crystal  space group  method  result
ordered Sr₀.₂₅Ca₀.₇₅Te  Cmmm, no. 65  r2SCAN with spin–orbit coupling  r2SCAN band gap with spin-orbit coupling 1.68 eV
C₁₆H₂₁ClNRu  P-1, no. 2  r2SCAN+rVV10  V/N 9 Å3/atom